[DFT-PBEsol] rocksalt tin monosulfide: unit cell volume (8 atoms) = 189.5 Å³
[DFT-PBEsol] MoIr3 (Pm-3m, #221): unit cell volume = 57.05 Å³, number of atoms in the cell = 4, volume per atom = 14.26 Å³
[DFT-PBE] RuSi2 (Fm-3m): unit cell volume = 183.7 Å³, number of formula units Z = 4
[DFT-PBEsol] Rb4AuI3 (Cmmm, #65): unit cell volume = 747.4 Å³, number of atoms in the cell = 16
[MS1] Ba3As2O2Se6 (P-3m1, #164): unit cell volume = 392.0 Å³, number of atoms in the cell = 13
[SevenNet-l3i5 (machine-learned potential)] YGa5AlN7 (R3m, #160): unit cell volume (hexagonal axes) = 430.2 Å³, number of formula units Z = 3, volume per atom = 10.24 Å³
[DFT-r2SCAN] ordered NaMg0.75Cd0.25ZnAlS4 (I-4, #82): unit cell volume = 1409 Å³, number of atoms in the cell = 64, volume per atom = 22.01 Å³
[DFT-PBE] HgCdSeTe (R3m): unit cell volume (hexagonal axes) = 397.7 Å³, number of formula units Z = 3
[PBE+D3(BJ)] ordered Ga0.5Al0.5As0.5Sb0.5 (P3m1, #156): unit cell volume = 102.9 Å³, number of atoms in the cell = 4
[DFT-r2SCAN] CsPd2H (Fd-3m, #227): unit cell volume (Z = 8) = 600.6 Å³, volume per atom = 18.77 Å³
[DFT-r2SCAN] RbNaMgCdBi2 (Pmm2, #25): unit cell volume = 204.5 Å³, number of formula units Z = 1
[PET-MAD-S 1.6 (machine-learned potential)] SiGe (P4122): unit cell volume = 171.2 Å³, number of formula units Z = 4
[GFN1-xTB (tight binding)] In2Ga3AlP6 (Cm, #8): unit cell volume = 557.9 Å³, number of atoms in the cell = 24
[SevenNet-l3i5 (machine-learned potential)] Lu3ScS3O4 (Amm2, #38): unit cell volume = 342.2 Å³, number of formula units Z = 2
[PET-OMat-S (machine-learned potential)] ZnGa2SiN4 (Pmm2, #25): unit cell volume = 90.01 Å³, number of formula units Z = 1
[PET-OMat-S (machine-learned potential)] PtCd2Ag2 (Cm, #8): unit cell volume = 183.8 Å³, number of atoms in the cell = 10, volume per atom = 18.38 Å³